Computed values

trigonal RbPuCl6 [P-31c]
functional: r2SCAN+U
modulus of the chlorine nuclear quadrupole coupling e²Qq/h: 19.1 MHz
highest NQR transition frequency for Cl: 9.57 MHz

aluminium nitride, S-Y pair (S_N–Y_Al)
functional: HSE06
pairing energy (energy cost of separating the pair) for (S_N–Y_Al)⁺¹ formed from S_N⁺¹ + Y_Al⁰: -0.31 eV
pairing energy (energy cost of separating the pair) for (S_N–Y_Al)⁰ formed from S_N⁰ + Y_Al⁰: -0.08 eV

melt-quenched amorphous Ga40O60, I dopant on an O site (I_O), mean across sites
functional: r2SCAN
remark: the same calculation in HSE06 failed its lab check; a learned potential made the glass
(+1/-1) defect level above the top of the valence band: 2.94 eV

Ag3CrTi3S8 [R-3m]
functional: r2SCAN
theoretical VBM-to-CBM gap of the insulating spin channel: 0.98 eV

triclinic Hf2ON2 [P1]
functional: r2SCAN
elastic modulus c11: 386 GPa
elastic modulus c12: 148 GPa
elastic modulus c13: 148 GPa
elastic modulus c22: 372 GPa
elastic modulus c23: 152 GPa
elastic modulus c33: 373 GPa

Pt4Ga3Ge [Pm]
functional: r2SCAN
elastic modulus c11: 313 GPa
elastic modulus c12: 136 GPa
elastic modulus c13: 128 GPa
elastic modulus c22: 120 GPa
elastic modulus c23: 91.7 GPa
elastic modulus c33: 139 GPa

Rb2HfTe3O12 [R-3m], (21-31) surface
functional: r2SCAN
remark: may be polar
surface energy σ: 1.19 J m-2

trigonal YGaTeO6 [P-31c], evaluated at temperature T = 600 K
functional: r2SCAN
κph ∥ a: 5.7 W/mK
κ_lat (b axis): 5.7 W/mK
c-axis lattice thermal conductivity: 4.5 W/mK

RbCdAsO4 [P21/m]
functional: r2SCAN
cell volume per atom: 16.9 Å³ per atom

melt-quenched amorphous ZnO-doped SnO2 (23 mol% ZnO)
functional: r2SCAN with HSE06's shift
remark: a learned potential made the glass
n at 633 nm: 2.080

AcNpTiO6 [P312]
functional: r2SCAN
theoretical smallest valence-to-conduction band separation at the same k-point: 0.90 eV

monoclinic AgNiCl2F3 [C2/c]
functional: r2SCAN+U
chlorine electric field gradient (Vzz): 25.5 ×10²¹ V/m²
asymmetry parameter η of the Cl EFG tensor: 0.52
modulus of the chlorine nuclear quadrupole coupling e²Qq/h: 50.3 MHz
highest NQR transition frequency for Cl: 26.3 MHz

cubic LaRh2(100)/tetragonal BaSrTi2O6(110) [perovskite (100)]
functional: r2SCAN+rVV10
minimum interfacial distance: 2.09 angstrom
interfacial dipole: -0.187 eV

orthorhombic Sc(SeH)Se [Pmn21]
functional: r2SCAN+rVV10
CB effective mass mn* within the layers: 0.75 m_e
electron density-of-states effective mass: 2.3 m_e
electron effective density of states (Nc) at 300 K: 8.8e+19 cm^-3
E_CB2 − E_CB1: 0.00 eV
valence-band hole effective mass: 0.44 m_e
in-plane hole mass: 0.32 m_e

D019 Ti3Al(10-10)/cubic ZnTe(110)
functional: r2SCAN+rVV10
minimum interfacial distance: 2.51 angstrom
interfacial dipole: 0.02 eV

monoclinic Ba3BiRuIrO9 [Cc]
functional: r2SCAN
theoretical Eg: 0.39 eV

tetragonal Nb2NiPt9 [P4/mmm]
functional: r2SCAN
niobium electric field gradient (Vzz): -0.03 ×10²¹ V/m²
nickel electric field gradient (Vzz): -11.9 ×10²¹ V/m²
asymmetry parameter η of the Ni EFG tensor: 0.02
modulus of the nickel nuclear quadrupole coupling e²Qq/h: 46.6 MHz
highest NQR transition frequency for Ni: 23.3 MHz

rhombohedral Sr2CuO2Cl [R-3m]
functional: r2SCAN
Pugh's ratio B/G: 2.71
compressional wave velocity: 4.56 km s⁻¹
transverse elastic wave velocity vt: 2.27 km s⁻¹
average sound speed v_avg: 2.55 km s⁻¹
Debye characteristic temperature: 274 K
lower limit of lattice thermal conductivity: 0.66 W/mK

tetragonal MoO2F [P4/mmm]
functional: r2SCAN, from the optical spectrum
intraband plasma frequency: 4.45 eV

β-dialuminium titanium pentaoxide, conduction-band electrons
functional: HSE06 + spin-orbit coupling
Seebeck coefficient S at T = 900 K and doping concentration 1e+18 cm⁻³: -807 μV K⁻¹
Seebeck coefficient S at T = 900 K and doping concentration 1e+19 cm⁻³: -609 μV K⁻¹
Seebeck coefficient S at T = 900 K and doping concentration 1e+20 cm⁻³: -412 μV K⁻¹
Seebeck coefficient S at T = 900 K and doping concentration 1e+21 cm⁻³: -227 μV K⁻¹

rhombohedral Rb3CeHo3Se8 [R-3m]
functional: r2SCAN+rVV10
NN Ho–Se separation: 2.85 angstrom
NN Ce–Se separation: 2.86 angstrom
NN Rb–Se separation: 3.42 angstrom

monoclinic NiPtS4 [P2/m]
functional: r2SCAN+rVV10
elastic modulus c46: -1.0 GPa

orthorhombic Ca3IrIn [Fmmm]
functional: r2SCAN
number of 5d electrons per iridium atom in filled states: 8.8
barycentre of the filled part of the Ir 5d band referenced to the Fermi energy: -1.86 eV
number of 5s electrons per indium atom in filled states: 1.5
barycentre of the filled part of the In 5s band referenced to the Fermi energy: -5.38 eV
number of 5p electrons per indium atom in filled states: 3.0
barycentre of the filled part of the In 5p band referenced to the Fermi energy: -1.52 eV

orthorhombic Na5MnS4 [Pmmn]
functional: r2SCAN shifted to the HSE06 gap
refractive index na at 589 nm: 2.12
refractive index nb at 589 nm: 2.15
n (E ∥ c, λ = 589 nm): 2.47

monoclinic CeAg3Br2Cl6 [C2/m]
functional: r2SCAN+rVV10
bromine electric field gradient (Vzz): -31.3 ×10²¹ V/m²
asymmetry parameter η of the Br EFG tensor: 0.88
modulus of the bromine nuclear quadrupole coupling e²Qq/h: 233 MHz
highest NQR transition frequency for Br: 131 MHz

triclinic PtSi3As2 [P1]
functional: r2SCAN
CBM effective mass: 0.25 m_e

tetragonal ordered In0.4Ga0.6N [I-4m2]
functional: AM05
CBM effective mass: 0.08 m_e

hexagonal YMn3O5 [P63/mmc]
functional: r2SCANh
theoretical smallest valence-to-conduction band separation at the same k-point: 1.52 eV
calculated density: 4.79 g/cc
energy relative to competing phases: 19 meV/atom

cubic VCrFeAl [F-43m]
functional: r2SCAN
density of states at the Fermi level: 0.75 per eV per atom

hexagonal La3RhIn2Al3 [P-62m]
functional: r2SCAN
dNN(Al–Al): 2.77 angstrom
NN Rh–Al separation: 2.83 angstrom
NN La–Rh separation: 2.90 angstrom
NN In–Al separation: 3.01 angstrom

Cs2HoTmO4 [P-3m1]
functional: r2SCAN
CBM effective mass: 0.47 m_e

Ca4PbO5 [I4/m]
functional: r2SCAN
lowest optical-branch frequency at the BZ center (negative for an imaginary mode): -79.55 1/cm